Simulation summary

SmPaSe4 in C2/m was studied in r2SCAN+rVV10, where its hole density of states mass equals 0.70 m_e, its effective density of valence states at 300 K equals 1.5e+19 per cm³ and its distance to the next valence band equals 0.69 eV. PtTiF6 in No. 12 was studied in r2SCAN+rVV10, where its hole density of states mass equals 11 m_e, its effective density of valence states at 300 K equals 8.8e+20 per cm³ and its distance to the next valence band equals 0.22 eV.